[PBEsol+DMFT] Zr2Co2Ag (No. 71), (001)-plane biaxial strain: +0.75%: largest lasting moment of a d shell in the paramagnet = 0.242 μB, largest instantaneous moment of a d shell = 1.456 μB, mass enhancement of the quasiparticles = 1.293
[PBEsol+DMFT] Ti4CoAu8Al3 (No. 123), at 8 GPa: largest lasting moment of a d shell in the paramagnet = 1.670 μB, largest instantaneous moment of a d shell = 1.883 μB
[PBEsol+DMFT] Rb2PdTe2 (No. 71): largest lasting moment of a d shell in the paramagnet = 0.007 μB, largest instantaneous moment of a d shell = 0.705 μB
[PBEsol+DMFT] Fe6SnGe (No. 123): largest lasting moment of a d shell in the paramagnet = 2.003 μB, largest instantaneous moment of a d shell = 2.434 μB
[PBEsol+DMFT] Ti3MoCuNi (I4/mmm): largest lasting moment of a d shell in the paramagnet = 0.277 μB, largest instantaneous moment of a d shell = 1.732 μB, mass enhancement of the quasiparticles = 1.237
[PBEsol+DMFT] MgRuO4 (No. 30): largest lasting moment of a d shell in the paramagnet = 0.588 μB, largest instantaneous moment of a d shell = 1.781 μB, mass enhancement of the quasiparticles = 1.416
[PBEsol+DMFT] B19 VPt (Pmma), +1.5% uniaxial strain along [001]: largest lasting moment of a d shell in the paramagnet = 0.505 μB, largest instantaneous moment of a d shell = 1.974 μB, mass enhancement of the quasiparticles = 1.491
[PBEsol+DMFT] Mg2ScNi9 (R-3m), +2% biaxial strain in the (0001) plane: largest lasting moment of a d shell in the paramagnet = 0.176 μB, largest instantaneous moment of a d shell = 1.002 μB, mass enhancement of the quasiparticles = 1.785